sX-LDA gives Ba1 O6 Se1 Sr1 Zn1 [F-43m] (remark: doubtful: the cell and its end members may not have kept one structure) an excess enthalpy over a mechanical mixture of Fm-3m Ba2ZnSeO6 and Fm-3m Sr2ZnSeO6 of 10.91 meV per atom.